Ti2PtNiSi2 (Pmc21); PET-OMat-S+D3(BJ) (machine-learned potential); volume of the conventional unit cell: 162.7 Å³; number of atoms in the cell: 12; volume per atom: 13.56 Å³
CuC$_{2}$P$_{3}$ (Cmcm); r2SCAN+D3(BJ); conventional cell volume: 372.6 Å³; number of formula units Z: 4
CsAsH$_{2}$ (Cm); PBEsol; unit cell volume: 186.7 Å³; number of formula units Z: 2
MgSiO$_{3}$ (C2/m); PBEsol; volume of the unit cell: 183.4 Å³; number of atoms in the cell: 20; volume per atom: 9.171 Å³
defect chalcopyrite HgGa2Se4 (I-4); r2SCAN+rVV10; unit cell volume (14 atoms): 357.1 Å³; volume per atom: 25.51 Å³
SrAgBi (P6$_{3}$mc); r2SCAN; cell volume (Z = 2): 181.1 Å³
Ba6Zn7F26 (C2/m); r2SCAN; unit cell volume (78 atoms): 1099 Å³
Mn$_{5}$Ni$_{6}$Al (Immm); PBEsol; unit cell volume: 281.9 Å³; number of formula units Z: 2
Ti$_{4}$Ta$_{5}$Zn$_{4}$Sn$_{6}$Ge$_{2}$ (P4/mbm); r2SCAN; volume of the conventional unit cell: 768.6 Å³; number of atoms in the cell: 42
MgSn$_{5}$O$_{6}$ (P4mm); PET-MAD-S 1.6+D3(BJ) (machine-learned potential); volume of the unit cell: 212.0 Å³; number of formula units Z: 1
Li$_{7}$Mn$_{4}$IrO$_{12}$ (C2); MACE-MPA-0 (machine-learned potential); cell volume: 451.6 Å³; number of atoms in the cell: 48; volume per atom: 9.409 Å³
Ca$_{3}$BN$_{3}$ (P4/mmm); PBE; volume of the unit cell (7 atoms): 104.2 Å³
ZrMn4In8 (I4/mmm); PBE; cell volume V (Z = 2): 524.9 Å³
La$_{2}$Se$_{2}$Po (C2/m); r2SCAN; volume of the unit cell: 338.8 Å³; number of formula units Z: 2
CsKF2 (P4/mmm); PBEsol; unit cell volume: 92.96 Å³; number of atoms in the cell: 4; volume per atom: 23.24 Å³
WAlO4 (Cmmm); rMS-RPBEl; cell volume (Z = 2): 121.9 Å³
ordered SnS$_{0.5}$Se$_{0.5}$ (Pmm2); r2SCAN+SOC; unit-cell volume (4 atoms): 105.3 Å³
ZrBiSe (C2/m); PET-OMAD-S (machine-learned potential); conventional cell volume (12 atoms): 289.1 Å³; volume per atom: 24.09 Å³
B$_{2}$NAs (R3m); PBEsol; cell volume (hexagonal axes, 12 atoms): 116.3 Å³
Hf3Ti3CoSb2 (P-62m); HSE06; volume of the unit cell (9 atoms): 169.7 Å³
FeCoNi$_{3}$ (R3m); PBEsol; unit cell volume (hexagonal axes): 157.8 Å³; number of formula units Z: 3; volume per atom: 10.52 Å³
InGaB2Sb4 (P1); PBEsol; unit cell volume: 579.0 Å³; number of atoms in the cell: 24
HfZr$_{2}$Ni (Cmcm); r2SCAN; volume of the unit cell: 313.6 Å³; number of atoms in the cell: 16
IrSi$_{3}$ (P6$_{3}$mc); LDA; volume of the conventional unit cell: 120.7 Å³; number of atoms in the cell: 8; volume per atom: 15.09 Å³
Sn5Se6 (C2/m); vdW-DF-cx; unit cell volume: 592.9 Å³; number of formula units Z: 2; volume per atom: 26.95 Å³
rock-salt ZrN (Fm-3m); LDA; conventional cell volume: 92.67 Å³; number of atoms in the cell: 8; volume per atom: 11.58 Å³
Ta$_{2}$NbN$_{3}$ (P$\bar{6}$2m); r2SCAN; volume of the unit cell (12 atoms): 138.6 Å³
SrBe3O4 (P-62c); r2SCAN; cell volume V: 162.6 Å³; number of formula units Z: 2
AuAg2Cd (Fm-3m); MACE-MPA-0 (machine-learned potential); conventional cell volume (16 atoms): 299.3 Å³
Ca$_{4}$V$_{2}$O$_{9}$ (P6$_{3}$/m); PBE+U; unit cell volume (30 atoms): 396.9 Å³
CsRbSe (P42/mmc); PBEsol; conventional cell volume: 270.7 Å³; number of atoms in the cell: 6
BaGe(BO$_{3}$)$_{2}$ (R$\bar{3}$); PBE; cell volume (hexagonal axes): 363.3 Å³; number of atoms in the cell: 30; volume per atom: 12.11 Å³